DFT results

When Hf4Ti3 in P63/m is calculated with r2SCAN meta-GGA, the Fermi-level DOS including spin-orbit effects is 0.86 per eV per atom and the cohesive energy including spin-orbit coupling is 5.40 eV atom⁻¹. We ran r2SCAN meta-GGA on monoclinic In3Ni2Mg2 in C2/m, No. 12 and found that its V/N is 18.7 Å³/atom. We ran r²SCAN+rVV10 on Cs2CaPaSe4 in P2/m and found that its electron effective mass m_n* (density of states) is 1.2 m_e, its 300 K effective density of conduction-band states N_C is 3.2e+19 cm^-3, its ΔE to next CB (same spin) is 0.19 eV, its hole DOS effective mass is 24 m_e, its N_v at 300 K is 3e+21 cm^-3 and its ΔE to next VB (same spin) is 1.47 eV. When NbPtCuZn in F-43m is calculated with r2SCAN meta-GGA, the shear modulus μ is 30.3 GPa, the Young's modulus is 86.5 GPa, the Poisson's ratio (μ) is 0.43, the mass density is 11.8 g/cm^3, the bulk modulus B is 194 GPa and the universal anisotropy index A^U is 26. When cubic NiCuAc2O6 in Fm-3m, No. 225 is calculated with r²SCAN+U, the minimum Ni–O interatomic distance is 1.92 Å, the minimum Cu–O interatomic distance is 1.98 Å and the minimum Ac–O interatomic distance is 2.76 Å. We ran r2SCAN meta-GGA on cubic VFe2Ge in Fm-3m, No. 225 and found that its largest on-site spin moment (sphere-integrated) is 1.81 μ_B. We ran r²SCAN+U on rhombohedral MoSc3O6 in R-3, No. 148 and found that its bulk modulus K is 185 GPa. When cubic Al13Mn4Si4 in F-43m, No. 216 is calculated with r2SCAN meta-GGA, the magnetic moment per atom is 0.08 μ_B/atom.